Computed values

Calculations on the Fe_Sn defect in monoclinic Cu₂SnS₃ (in the growth that favours it most) with r2SCAN with HSE06 band edges (remark: further charges may be stable) yield a formation energy for EF in the middle of the band gap of 0.46 eV.
With r2SCAN with HSE06 band edges, we obtain for Cl on O's site in ScVO2(SeO3)2 [P21/c] (site 4e at 0.42 0.06 0.13, in the growth that favours it most) a formation energy for EF in the middle of the band gap of 1.07 eV.
With r2SCAN with HSE06 band edges, we obtain for the V_S defect in ordered Cd₀.₅Zn₀.₅S [Pmc2₁] (site 2a at 0 0.18 0.39, in the growth that favours it most) (remark: further charges may be stable) a formation energy for EF in the middle of the band gap of 1.52 eV.
With r2SCAN+rVV10 with HSE06 band edges, we obtain for the As_Sb defect in SbAsSe₃ [Pnma] (in the growth that favours it most) a formation energy for EF in the middle of the band gap of 0.06 eV.